Calculations on RbBOF2 (Pnma) with r²SCAN yield an atomic volume of 14.7 Å³ per atom. With HSEsol, we obtain for ZnNa2SiTe4 (I-42m, tetragonal) an atomic volume of 27.5 Å³ per atom. With r²SCAN, we obtain for Ta2CS (P63/mmc) an atomic volume of 13.7 Å³ per atom. Calculations on HgTa2As (P4/nmm, tetragonal) with r2SCAN+rVV10 yield an atomic volume of 19.5 Å³ per atom.